Simulation summary

[DFT (r2SCAN)] CdMg3P3Rb [Pmm2]: unit-cell volume = 196.2 Å³, number of atoms in the cell = 8
[HSE12s] CoCuTi2 [Imm2] (remark: doubtful: it relaxed to a cell whose proportions differ from the given one's by over 8%): unit cell volume = 109.5 Å³, number of atoms in the cell = 8
[r2SCAN+rVV10] ordered Cs0.75Li0.25Br [Pnma]: unit cell volume = 1207 Å³, number of atoms in the cell = 32, volume per atom = 37.73 Å³
[DFT (r2SCAN)] LaLu5IrTe2 [Amm2]: volume of the conventional unit cell = 471.1 Å³, number of formula units Z = 2, volume per atom = 26.17 Å³
[DFT (r2SCAN)] Ga2GeSe [I-42d]: unit-cell volume = 380.0 Å³, number of formula units Z = 4
[DFT (r2SCAN)] Cr2MnSe4 [C2/m]: unit cell volume (14 atoms) = 286.9 Å³
[rev-vdW-DF2] B2NP [P-3m1]: conventional cell volume = 31.37 Å³, number of formula units Z = 1
[r2SCAN+rVV10] (NO2)BiF6 [Cmmm]: conventional cell volume (Z = 2) = 271.2 Å³